Computed values

Mo₂GeSi₃ (Amm2) by SevenNet-0 (machine-learned potential) → cell volume V 168.9 Å³, number of formula units Z 2
Ag₄HF₃ (Pm3̄m) by GGA-PBEsol → cell volume V 110.2 Å³, number of formula units Z 1
La₂YbAlBr₃ (P4/mmm) by r²SCAN+rVV10 → cell volume V (Z = 1) 225.0 Å³
TmPtSb (F4̄3m) by optB86b-vdW → cell volume V (Z = 4) 276.8 Å³
kesterite copper cadmium germanium selenide by SevenNet-l3i5 (machine-learned potential) → cell volume V 383.7 Å³, number of atoms in the cell 16, volume per atom 23.98 Å³
Ca₂ZrSnP₄ (P2/m) by GGA-PBEsol → cell volume V (8 atoms) 171.3 Å³
RbO (Cmce) by r²SCAN → cell volume V (16 atoms) 353.9 Å³
LaLuV2O8 (I-4m2) by r²SCAN+rVV10 → cell volume V (24 atoms) 331.7 Å³
RuRh₃ (Pm3̄m) by optB86b-vdW → cell volume V 54.82 Å³, number of atoms in the cell 4
InSBr (Pmmn) by r²SCAN+rVV10 → cell volume V 156.8 Å³, number of formula units Z 2, volume per atom 26.14 Å³
Cd₃Zn₃S₂Se₄ (P3m1) by HSE → cell volume V (Z = 1) 298.5 Å³, volume per atom 24.88 Å³
SrAgNiZn (R3m) by MACE-MPA-0 (machine-learned potential) → cell volume V (hexagonal axes, 12 atoms) 275.1 Å³
Ta₂VSe₆ (C2/m) by r²SCAN+rVV10 → cell volume V 412.4 Å³, number of atoms in the cell 18
rutile titania (P4₂/mnm) by PET-MAD-S 1.6+D3(BJ) (machine-learned potential) → cell volume V (Z = 2) 61.87 Å³, volume per atom 10.31 Å³
VMoCl₆ (R3̄) by GGA-PBEsol → cell volume V (hexagonal axes) 503.6 Å³, number of formula units Z 3
L12 TiPd₃ by HSE → cell volume V (Z = 1) 58.66 Å³
C18H36Cl4N8O6Pt (P-1) by r²SCAN+rVV10 → cell volume V 715.4 Å³, number of atoms in the cell 73, volume per atom 9.800 Å³
HfZrMnSi₂ (C2/m) by GGA-PBEsol → cell volume V 314.1 Å³, number of formula units Z 4
Cu₂Sn₃ (P3̄m1) by HSE → cell volume V (Z = 1) 106.8 Å³
niobium(V) oxide (I4/mmm) by PET-MAD-S 1.6 (machine-learned potential) → cell volume V (14 atoms) 263.2 Å³, volume per atom 18.80 Å³
Sb₂AsTe (R3̄m) by r²SCAN → cell volume V (hexagonal axes) 332.5 Å³, number of atoms in the cell 12
TiNbC (P3m1) by AM05 → cell volume V 39.79 Å³, number of formula units Z 1
Pd7AuAs2 (I4/mmm) by r²SCAN → cell volume V (Z = 2) 324.8 Å³, volume per atom 16.24 Å³
Zn7Ag (P-6m2) by PET-OMAD-S (machine-learned potential) → cell volume V (8 atoms) 113.1 Å³